| compound | space group | method | result |
|---|---|---|---|
| LiPZr | I4/mmm | DFT (r2SCAN) | electrons per atom (filled shells, Zr 4d) 3.2; band centre from the Fermi level (filled shells, Zr 4d) -2.66 eV; electrons per atom (filled shells, P 3p) 4.0; band centre from the Fermi level (filled shells, P 3p) -3.79 eV |
| PbInS2Cl | P21/m | r²SCAN+rVV10 | electrons per atom (filled shells, Pb 6s) 1.9; band centre from the valence band top (filled shells, Pb 6s) -6.60 eV; electrons per atom (filled shells, Pb 6p) 1.5; electrons per atom (filled shells, In 5s) 0.9; band centre from the valence band top (filled shells, In 5s) -6.19 eV; electrons per atom (filled shells, In 5p) 1.5 |
| TiPdAuIn | F-43m | DFT (r2SCAN) | electrons per atom (filled shells, In 5s) 1.2; band centre from the Fermi level (filled shells, In 5s) -6.67 eV; electrons per atom (filled shells, In 5p) 2.6; band centre from the Fermi level (filled shells, In 5p) -3.51 eV |
| CrTe₄V₂ | Cm | DFT (r2SCAN) | electrons per atom (filled shells, Te 5p) 4.5; band centre from the Fermi level (filled shells, Te 5p) -3.07 eV |
| ScTiNi2H6 | Amm2 | DFT (r2SCAN) | electrons per atom (filled shells, Sc 3d) 2.0; band centre from the Fermi level (filled shells, Sc 3d) -3.41 eV; electrons per atom (filled shells, Ti 3d) 3.0; band centre from the Fermi level (filled shells, Ti 3d) -2.71 eV; electrons per atom (filled shells, Ni 3d) 8.9; band centre from the Fermi level (filled shells, Ni 3d) -2.25 eV |
| GaGe₂LaO₇ | P2₁/c | DFT (r2SCAN) | electrons per atom (filled shells, O 2p) 4.9; band centre from the valence band top (filled shells, O 2p) -2.22 eV |
| BaInLa | P4/nmm | DFT (r2SCAN) | electrons per atom (filled shells, In 5s) 1.4; band centre from the Fermi level (filled shells, In 5s) -5.17 eV; electrons per atom (filled shells, In 5p) 2.5; band centre from the Fermi level (filled shells, In 5p) -1.17 eV |
| LaNO₂Ti | I2₁2₁2₁ | DFT (r2SCAN) | electrons per atom (filled shells, O 2p) 4.9; band centre from the valence band top (filled shells, O 2p) -3.33 eV; electrons per atom (filled shells, N 2p) 4.0; band centre from the valence band top (filled shells, N 2p) -1.96 eV |